* AgAu3Ca2Ge2S4Se4 (space group #3): PBEsol0 calculated bandgap 2.64 eV
* C10H8Cl4O6Pb (space group C2/c), H vacancy, site 8f at 0.23 0.42 0.75, in equilibrium with the phases into which the crystal would decompose: r2SCAN+rVV10 with HSE06 band edges defect formation energy at the valence band maximum (q = +1) -1.26 eV, defect formation energy at the valence band maximum (q = 0) 1.33 eV, defect formation energy at the valence band maximum (q = -1) 4.85 eV
* Ba2FHI2 (space group #115): r2SCAN+rVV10 mean vibrational wavenumber of the Ba sublattice 90 cm⁻¹, mean vibrational wavenumber of the H sublattice 774 cm⁻¹, mean vibrational wavenumber of the I sublattice 73 cm⁻¹, mean vibrational wavenumber of the F sublattice 209 cm⁻¹
* NbGa3(001) on a Ca3WO6(010) substrate: r2SCAN+rVV10 (remark: this method failed a lab check: work of separation) work of separation 1.24 J/m^2
* Si2BP (space group I-42d), (101) surface, ending in half a plane of Si over P, from the bulk band edges: hybrid DFT (HSE06) surface ionisation energy 5.42 eV
* AgAu6Ca3Ge4 (space group #44): DFT (r2SCAN) avg. Bader charge (Ca) 1.45 e, avg. Bader charge (Ag) -0.01 e, avg. Bader charge (Au) -0.69 e, avg. Bader charge (Ge) -0.05 e
* AlNbO4(001)/MgSe(100) interface: r2SCAN+rVV10 with HSE06 band edges valence band offset of AlNbO4 with respect to MgSe -3.76 eV, conduction band offset of AlNbO4 with respect to MgSe -1.18 eV
* CsHS (211) (space group #87), H termination above Cs2S2, H and H: r2SCAN+rVV10 filled surface-state level above E_v 0.16 eV, mean tensile surface stress (τ_11 + τ_22)/2 0.2 N/m
* AsSbSr3 (space group #14): r2SCAN+rVV10 B_0 34 GPa
* Ga6Pt7Sc4 (space group #229): DFT (r2SCAN) abs(C_Q) for Ga 7.74 MHz, highest nuclear quadrupole resonance frequency of gallium 3.87 MHz
* CuIn4Ni (space group #123), at 3 GPa: DFT (r2SCAN) wavenumber of the lowest-lying optical phonon at the Brillouin zone centre (negative if imaginary) 79.30 cm⁻¹
* Ba3CaPd (space group #221): DFT (r2SCAN) ε_2 at 3 eV excluding the intraband (Drude) term 4.9, ε_2 at 5 eV excluding the intraband (Drude) term 2.9
* Cs3LiTi7O16 (space group P1), N on O's site, site 1a at 0.45 0.33 0.58: DD-RSH-CAM E(3+/2+) - E_VBM 2.61 eV, E_CBM - E(3+/2+) 3.66 eV, acceptor ionization energy (0/1-) 2.79 eV, E_CBM - E(0/1-) 3.48 eV
* Sr2BiFeO6 (space group Fm-3m): r2SCAN+U band-gap shift per unit pressure 25.9 meV/GPa, calculated slope of E_g versus the natural logarithm of volume -3.85 eV, calculated V(∂E_g^dir/∂V) -3.85 eV, logarithmic volume derivative of the magnetic moment 0.02, bulk modulus B 149 GPa
* YPdAs2 (space group P4/nmm): DFT (r2SCAN) calculated bandgap 0.00 eV
* defect spinel O8Ti3Zn2, dysprosium-on-zinc substitution (Dy_Zn): hybrid DFT (HSE06) (remark: further charges may be stable; 4f levels left out) E(1+/0) - E_VBM 4.16 eV, donor ionization energy (1+/0) 0.26 eV
* In2N2NbTi3 (space group #156): DFT-PBEsol volume 14.3 Å3/atom
* TaPt3 (space group Pmmn): DFT (r2SCAN) B_0 284 GPa
* CaNi5P3 (space group #63): DFT (r2SCAN) optical absorption per unit volume of a small spherical particle in water between 400 and 700 nm 22 μm²/μm³, optical absorption per unit volume of a small spherical particle in water between 700 and 1350 nm 5.6 μm²/μm³
* ordered ReS0.75Se1.25 (space group #156): SCAN+rVV10 mean density of states in a window of roughly ±0.4 eV centred on E_F 0.750 states/eV per atom
* RuSb2Y5 (space group #62): r2SCAN+rVV10 number of 5p electrons per antimony atom in filled states 3.9, DOS-weighted average of E − E_F over occupied Sb 5p states -3.12 eV
* Cl6LiNpPb (space group #163): r2SCAN+rVV10 absolute value of the spin moment μ_S at the Np site (SOC included) 3.55 Bohr magnetons
* orthorhombic GeS2 (space group Fdd2), S on Ge's site, site 16b at 0.12 0.11 0.27: r2SCAN+rVV10 with HSE06 band edges (remark: further charges may be stable) ZPL (h⁺ capture at q = -1) 2.19 eV, relaxation energy for hole capture in charge state -1 1.00 eV, free-to-bound emission peak (radiative hole capture, initial q = -1) 1.19 eV, FWHM at 300 K of the luminescence from hole capture by a centre of charge -1 0.55 eV
* CaCsO9P3 (space group #62), at a temperature of 300 K: DFT (r2SCAN) a-axis lattice thermal conductivity 0.62 W/(m·K)
* Bi2CrO6 (space group Aea2): DFT (r2SCAN) main component V_zz of the EFG tensor at Bi 22.8 ×10²¹ V/m², η_Q(Bi) 0.64, abs(C_Q) for Bi 232 MHz, highest nuclear quadrupole resonance frequency of bismuth 37.4 MHz, main component V_zz of the EFG tensor at Cr -4.87 ×10²¹ V/m², η_Q(Cr) 0.07
* AlPt5 (space group #65): DFT (r2SCAN) density of states at the Fermi level 0.86 per eV per atom
* C10H20CaN2O8S2 (space group P-1), (011) surface, ending in O over 2 H: r2SCAN+rVV10 cleavage energy 31.3 meV/Å², filled surface-state level above E_v 0.29 eV, unoccupied surface-state depth (E_c − E_ss) 0.23 eV, mean tensile surface stress (τ_11 + τ_22)/2 0.2 N/m
* F6Rb2Rh (space group #164), neutral vacant rubidium site (Va_Rb), supercell size: 27 atoms, reference: pure elements: PET-OMat-S (machine-learned potential) defect formation energy 4.79 eV
* GdHgNaPb (space group #216): hybrid DFT (HSE06) calculated bandgap 0.00 eV
* AmCs2O12Te3 (space group #166): DFT (r2SCAN) net spin moment 0.00 μ_B/atom
* Ga2MgSr (space group #62): DFT (r2SCAN) free-carrier plasma frequency 3.07 eV, rms electron group velocity at E_F 4.77 ×10⁵ m/s, ρ_0λ product 26.2 ×10⁻¹⁶ Ω m², minimum plasma frequency 2.31 eV, ħω_p (max) 3.75 eV, ρλ product along the best axis 17.8 ×10⁻¹⁶ Ω m²
* Bi2Cl7Cs (space group #65): hybrid DFT (HSE06) calculated bandgap 2.59 eV